{"compound": "CsPrHgSe3", "space_group": "Cmcm", "method": "r2SCAN+rVV10", "C11 [GPa]": 59.5, "C12 [GPa]": 16.5, "C13 [GPa]": 11.0, "C22 [GPa]": 31.8, "C23 [GPa]": 11.0, "C33 [GPa]": 77.1}